DFT results

PBEsol gives Ni4Fe4CoPd5 (Pm, #6) a volume of the unit cell (Z = 1) of 173.5 Å³.

PBEsol predicts that Fe4Co2SnSi (P-4m2, #115) has a unit cell volume (8 atoms) of 93.35 Å³ and a volume per atom of 11.67 Å³.

HSE06 predicts that MgPb3Hg2Te6 (C2) has a volume of the unit cell of 986.4 Å³, a number of atoms in the cell of 24 and a volume per atom of 41.10 Å³.

PBE gives Al2SiO5 (Pnnm, #58) a unit cell volume (32 atoms) of 352.9 Å³.

r2SCAN gives LaY2Sn (Cmcm) a unit cell volume (16 atoms) of 524.2 Å³ and a volume per atom of 32.76 Å³.

LDA predicts that CoAu3In4 (P-3m1, #164) has a volume of the conventional unit cell of 159.1 Å³, a number of formula units Z of 1 and a volume per atom of 19.88 Å³.

PBEsol gives Mn2PtNi9 (Cmmm, #65) a cell volume V of 266.6 Å³, a number of atoms in the cell of 24 and a volume per atom of 11.11 Å³.

PBEsol predicts that Ta4C3 (R3m, #160) has a unit-cell volume (hexagonal axes, Z = 3) of 254.8 Å³.

r2SCAN predicts that Ti2GeO6 (Cc, #9) has a unit-cell volume (36 atoms) of 479.9 Å³ and a volume per atom of 13.33 Å³.

PBE predicts that Ba2Ta2O7 (Fd-3m, #227) has a volume of the conventional unit cell (Z = 8) of 1320 Å³.

r2SCAN predicts that Li2Cu (I4/mmm, #139) has a unit-cell volume of 86.82 Å³ and a number of formula units Z of 2.

r2SCAN+D4 predicts that W2MoTe6 (P-62m, #189) has a unit-cell volume of 256.8 Å³ and a number of atoms in the cell of 9.

r2SCAN+rVV10 gives Tl3CdCl5 (C2/m, #12) a unit cell volume of 1002 Å³, a number of formula units Z of 4 and a volume per atom of 27.83 Å³.

PET-MAD-S 1.6 (machine-learned potential) predicts that MgZnRb2F6 (Fm-3m, #225) has a unit cell volume of 543.1 Å³, a number of formula units Z of 4 and a volume per atom of 13.58 Å³.

r2SCAN gives KCeGa8 (Cmmm, #65) a volume of the conventional unit cell of 411.4 Å³, a number of formula units Z of 2 and a volume per atom of 20.57 Å³.

r2SCAN gives NbVW (I4mm, #107) a conventional cell volume of 94.03 Å³ and a number of formula units Z of 2.

r2SCAN gives Ti3ZnCu2Ga6 (C2/m, #12) a cell volume of 346.5 Å³ and a number of atoms in the cell of 24.

MS1 gives In4PAs2Sb (P-4m2, #115) a conventional cell volume of 236.5 Å³, a number of formula units Z of 1 and a volume per atom of 29.56 Å³.

PBEsol predicts that Sr2Ta2O7 (C2/m, #12) has a cell volume (22 atoms) of 387.2 Å³ and a volume per atom of 17.60 Å³.

MACE-MPA-0 (machine-learned potential) gives Mn2Mo2Cr3Ru (Pmmm, #47) a cell volume V (8 atoms) of 107.6 Å³.

r2SCAN gives TaNi5 (F-43m, #216) a unit-cell volume of 277.2 Å³ and a number of formula units Z of 4.

r2SCAN predicts that MnPt3 (I4/mmm, #139) has a conventional cell volume (Z = 2) of 120.2 Å³.

HSE06 predicts that Cu2O (Pn-3m, #224) has a volume of the unit cell (6 atoms) of 78.48 Å³.

PBE gives PtNi7Si8 (Cm) a unit cell volume of 404.5 Å³, a number of atoms in the cell of 32 and a volume per atom of 12.64 Å³.